trigonal AgZnCrF$_{6}$ [P-31c] by r²SCAN+U → in-plane (ab) electron effective mass 0.65 m_0, effective electron mass in the c direction 0.66 m_0
stillwellite-type NdSiBO$_{5}$ [P3$_{1}$] by r2SCAN meta-GGA → in-plane (ab) electron effective mass 2.6 m_0, effective electron mass in the c direction 2.1 m_0
monoclinic Ag$_{2}$CO$_{3}$ [C2/c] by r2SCAN meta-GGA → effective electron mass in the b direction 0.34 m_0, electron effective mass at 12° from the a axis 0.53 m_0, effective electron mass at 12° to the ab-plane normal 1.1 m_0
orthorhombic C$_{5}$H$_{4}$INO [Pna2$_{1}$] by r²SCAN+rVV10 → effective electron mass in the b direction 8.8 m_0, effective electron mass in the c direction 13 m_0, m$_{e}$* along a 13 m_0
orthorhombic SrCuInS$_{3}$ [Cmcm] by r2SCAN meta-GGA → m$_{e}$* along a 0.24 m_0, effective electron mass in the b direction 0.30 m_0, effective electron mass in the c direction 0.35 m_0
monoclinic Rb$_{3}$Tl$_{2}$Br$_{5}$ [C2/m] by r²SCAN+rVV10 → effective electron mass in the b direction 0.39 m_0, electron effective mass at 4° from the a axis 1.9 m_0, effective electron mass at 4° to the ab-plane normal 9.8 m_0
Mg2CrTaN4 [P2/m] by r2SCAN meta-GGA → effective electron mass in the b direction 0.26 m_0, m$_{e}$* along [101] 0.48 m_0, electron effective mass at 2° from [10−1] 9.6 m_0
K2NiF4-type Sr$_{2}$HfO$_{4}$ by r2SCAN meta-GGA → in-plane (ab) electron effective mass 0.36 m_0, effective electron mass in the c direction 23 m_0
Li4HfRuO6 [C2, #5] by r2SCAN meta-GGA → effective electron mass in the b direction 2.3 m_0, m$_{e}$* along a 3.2 m_0
orthorhombic Li$_{2}$MnSiSe$_{4}$ [Pmn2$_{1}$] by r2SCAN meta-GGA → m$_{e}$* along a 0.99 m_0, effective electron mass in the b direction 2.5 m_0, effective electron mass in the c direction 4.2 m_0
C4H16Cl2CuN4O8 [P-1] by r²SCAN+rVV10 → electron effective mass at 2° from [01−1] 11 m_0
monoclinic NpV$_{2}$O$_{6}$ [C2/m] by r²SCAN+U → effective electron mass at 5° to the ab-plane normal 3.6 m_0, electron effective mass at 5° from the a axis 8.9 m_0, effective electron mass in the b direction 13 m_0
tetragonal SnS [P4/m] by r²SCAN+rVV10 → in-plane (ab) electron effective mass 0.68 m_0, effective electron mass in the c direction 2.3 m_0 [measured: SnS (Pnma): electron mass = 0.45 m_e (density-of-states, approximate); SnS (orthorhombic, Pnma): electron mass = 0.45 m_e (density-of-states)]
orthorhombic C$_{7}$H$_{5}$Cl$_{2}$NO$_{2}$ [P2$_{1}$2$_{1}$2$_{1}$] by r²SCAN+rVV10 → effective electron mass in the b direction 3.4 m_0, m$_{e}$* along a 22 m_0
trigonal NaInUCl$_{6}$ [P-31c] by r²SCAN+U → in-plane (ab) electron effective mass 27 m_0, effective electron mass in the c direction 30 m_0
orthorhombic Ba$_{2}$La$_{2}$Mn$_{4}$O$_{11}$ [Cmmm] by r²SCAN+U → effective electron mass in the c direction 0.24 m_0, m$_{e}$* along a 2.3 m_0, effective electron mass in the b direction 42 m_0
monoclinic Na$_{2}$Pr$_{4}$O$_{2}$Cl$_{9}$ [P2$_{1}$/m] by r2SCAN meta-GGA → effective electron mass in the b direction 3.6 m_0, electron effective mass at 4° from the a axis 7.7 m_0, effective electron mass at 4° to the ab-plane normal 24 m_0
tetragonal Ca$_{3}$Fe$_{2}$O$_{5}$Br$_{2}$ [I4/mmm] by r²SCAN+U+rVV10 → in-plane (ab) electron effective mass 19 m_0
monoclinic K$_{3}$La$_{2}$CeO$_{6}$ [C2/m] by r²SCAN+U → electron effective mass perpendicular to the ab plane 0.70 m_0, m$_{e}$* along a 0.97 m_0, effective electron mass in the b direction 0.97 m_0
monoclinic CmS$_{2}$Br$_{2}$ [C2/m] by r²SCAN+rVV10 → electron effective mass at 11° from [101] 4.3 m_0, electron effective mass at 12° from [10−1] 19 m_0
monoclinic Bi$_{2}$InO$_{4}$F [C2/m] by r2SCAN meta-GGA → effective electron mass in the b direction 0.38 m_0, electron effective mass along a direction 8° from [001] 0.44 m_0, electron effective mass at 8° from the normal to the bc plane 1.2 m_0
monoclinic Nb$_{2}$SiSe$_{4}$ [P2$_{1}$/c] by r²SCAN+rVV10 → m$_{e}$* along a 0.33 m_0, effective electron mass in the b direction 0.55 m_0, electron effective mass perpendicular to the ab plane 1.9 m_0
triclinic Ra$_{2}$Rh$_{3}$O$_{8}$ [P-1] by r2SCAN meta-GGA → electron effective mass at 12° from [011] 3.6 m_0, m$_{e}$* at 17° from b 5.7 m_0, electron effective mass at 3° from the normal to the bc plane 12 m_0
La6Ti2O5S8 [P21/m] by r2SCAN meta-GGA → effective electron mass in the b direction 1.3 m_0, m$_{e}$* along a 7.0 m_0
NaHF2 [I4/mcm] by r2SCAN meta-GGA → in-plane (ab) electron effective mass 0.58 m_0, effective electron mass in the c direction 0.56 m_0
Al2SeSBr2 [Cm] by r²SCAN+rVV10 → effective electron mass in the b direction 0.19 m_0, electron effective mass along a direction 3° from [001] 1.4 m_0, electron effective mass at 3° from the normal to the bc plane 20 m_0
orthorhombic Pr$_{6}$N$_{3}$S$_{4}$Cl [Pnma] by r2SCAN meta-GGA → effective electron mass in the b direction 0.95 m_0, m$_{e}$* along a 1.9 m_0, effective electron mass in the c direction 2.5 m_0
monoclinic Tl$_{3}$CeSm$_{2}$S$_{6}$ [C2/m] by r²SCAN+rVV10 → electron effective mass at 19° from [101] 3.8 m_0, electron effective mass at 14° from [10−1] 5.8 m_0, effective electron mass in the b direction 9.1 m_0
orthorhombic In$_{2}$Mo$_{3}$O$_{12}$ [Pbcn] by r2SCAN meta-GGA → effective electron mass in the c direction 6.7 m_0, m$_{e}$* along a 8.8 m_0, effective electron mass in the b direction 11 m_0
monoclinic C$_{2}$H$_{6}$P$_{2}$S$_{6}$ [P2$_{1}$/c] by r²SCAN+rVV10 → electron effective mass along a direction 6° from [001] 1.0 m_0, effective electron mass in the b direction 1.2 m_0, electron effective mass at 6° from the normal to the bc plane 2.5 m_0
hexagonal Na$_{3}$Ca$_{4}$(PO$_{4}$)$_{3}$(TeO$_{3}$) [P6$_{3}$] by r2SCAN meta-GGA → in-plane (ab) electron effective mass 30 m_0, effective electron mass in the c direction 0.78 m_0
monoclinic NiTc$_{2}$O$_{8}$ [C2/m] by r²SCAN+U+rVV10 → electron effective mass along a direction 6° from [001] 1.8 m_0, electron effective mass at 6° from the normal to the bc plane 12 m_0, effective electron mass in the b direction 33 m_0